AgZn2InO4 (No. 121), -1% uniaxial strain along [110] / PBEsol / energy relative to the unstrained cell: 0.307 meV/atom / uniaxial stress, positive in tension: -0.720 GPa
V2RhPtH (No. 123) / r²SCAN / interband ε2 (0.5 eV): 35 / interband ε2 (0.75 eV): 29 / interband ε2 (1 eV): 29 / interband ε2 (1.25 eV): 31 / interband ε2 (1.5 eV): 39 / interband ε2 (2 eV): 41
Ni2Pd2Cu (No. 65) / r²SCAN+SOC / orbital moments (spins along c, Ni): 0.063 μB / orbital moments (spins along c, Pd): 0.024 μB / orbital moments (spins along a, Ni): 0.069 μB
K2SnHfSe4 (No. 10), +1.12% shear strain between [100] and [010] / HSE06 / computed band gap: 0.61 eV
K3SmGa3B12S12I (P6322), at 300 K / r²SCAN / frequency below which heat is carried (50%): 46 cm-1 / frequency below which heat is carried (90%): 190 cm-1
Sc4AuSiC2 (P-6m2) / r²SCAN / states at the Fermi level per eV per atom of its element (Sc 3d): 0.71 / states at the Fermi level per eV per atom of its element (Au 5d): 0.034 / states at the Fermi level per eV per atom of its element (Si 3p): 0.29 / states at the Fermi level per eV per atom of its element (C 2p): 0.055
Zr4Fe3Rh (No. 47) / r²SCAN / states at the Fermi level per eV per atom of its element (Zr 4d): 0.44 / states at the Fermi level per eV per atom of its element (Fe 3d): 1.00 / states at the Fermi level per eV per atom of its element (Rh 4d): 0.35
Ag2CdGeTe3Se (Cm), F on Se's site, in the growth that favours it most / r²SCAN+rVV10 with HSE06 band edges / formation energy with Fermi level at valence band top (charge +1): 1.14 eV / formation energy with Fermi level at valence band top (charge -1): 1.88 eV